DFT results

Q: What does DFT (r2SCAN) give for tetragonal ordered TlCd$_{0.5}$Zn$_{0.5}$F$_3$ (P4/mmm)?
A: The calculated least direct gap with spin-orbit coupling is 4.25 eV.

Q: What does r²SCAN+rVV10 give for ScTe4 (P4/mcc)?
A: The shear modulus is 20.9 GPa, the Young's modulus is 50.8 GPa, the Poisson ratio is 0.22, the density is 5.91 g/cm³, the hydrostatic bulk modulus is 29.0 GPa and the universal anisotropy index is 1.2.

Q: What does r²SCAN+rVV10 give for TiSnGe₂Se₆ (#146)?
A: The density is 5.17 g/cm³, the energy above competing phases is 35 meV/atom and the cohesive energy is 3.85 eV/atom.

Task: estimate the DFT (r2SCAN) result for cubic Ac$_2$AlRhO$_6$ (Fm-3m).
Answer: field gradient Vzz (Al) 0.00 ×10²¹ V/m², field gradient Vzz (Rh) 0.00 ×10²¹ V/m², field gradient Vzz (Ac) 0.00 ×10²¹ V/m², field gradient Vzz (O) 8.39 ×10²¹ V/m², field gradient's asymmetry (O) 0.00 and quadrupole coupling size (O) 5.20 MHz

Q: What does HSE06+D3(BJ) give for 2H-NbS$_2$ ((0001) in-plane biaxial strain of +1.2%)?
A: The lowest optical phonon at the zone centre (negative if imaginary) is 44.82 cm⁻¹.

Q: What does r²SCAN+rVV10 give for orthorhombic Sn$_2$Se$_3$ (Pnma)?
A: The gap slope with pressure is -131 meV/GPa, the calculated gap slope with log volume is 3.31 eV, the calculated least direct gap slope with log volume is 2.95 eV and the hydrostatic bulk modulus is 25.2 GPa.

Q: What does DFT (r2SCAN) give for orthorhombic CoPt (Pmma) (remark: not the ground state)?
A: The density is 15.69 g/cm³, the mean distance to the nearest neighbour is 2.604 Å, the lattice constant a is 4.303 Å, the lattice constant b is 2.699 Å, the lattice constant c is 4.630 Å and the mean distance from the Co site to its 12 nearest neighbours is 2.661 Å.
In the lab, CoPt (P4/mmm) shows a density of 15.5 g/cm³ (equiatomic permanent-magnet alloy).

Task: estimate the PBEsol+U+SOC result for tetragonal BeMnS$_2$ (I-42d).
Answer: magnetic moment 0.00 μB/atom